Calculated properties

With DFT-HSE06, we obtain for Hg substituting for Al in MgAl2O4 (Cmcm) (1 in 12) a calculated widest gap near the Fermi level of 3.995 eV, a calculated gap between filled and empty levels of 1.204 eV, a net spin moment of the cell of 1 μB and a largest spin moment on one atom of 0.266 μB.